DFT results

When CoPt3O8 (R-3m) is calculated with r²SCAN+rVV10, the Neel temperature is 16 K, the mean field temperature is 22 K, the Curie Weiss temperature is 15 K, the magnon bandwidth is 16 meV, the fastest magnon speed is 2.9 km/s and the slowest magnon speed is 1.2 km/s. We ran r2SCAN meta-GGA on orthorhombic Ba2NiS5Zr (Cmc2_1, no. 36) and found that its Neel temperature is 51 K, its mean field temperature is 191 K, its Curie Weiss temperature is -163 K, its magnon bandwidth is 57 meV, its fastest magnon speed is 33 km/s and its slowest magnon speed is 1.9 km/s. We ran r²SCAN+U on monoclinic nickel niobate (NiNb2O6) (C2/m, no. 12) (remark: Some of its fitted couplings may be false, so none of these values can be relied on) and found that its Neel temperature is 25 K, its mean field temperature is 44 K, its Curie Weiss temperature is -32 K, its magnon bandwidth is 13 meV, its fastest magnon speed is 8.2 km/s and its slowest magnon speed is 1.2 km/s. In the lab, NiNb2O6 (columbite, Pbcn) shows a Néel temperature of 5.7 K. When rhombohedral CrO6ScSr3 (R-3c, no. 167) is calculated with r²SCAN+U, the Neel temperature is 9.2 K, the mean field temperature is 25 K, the Curie Weiss temperature is -30 K, the magnon bandwidth is 4.5 meV, the fastest magnon speed is 3.6 km/s and the slowest magnon speed is 0.75 km/s.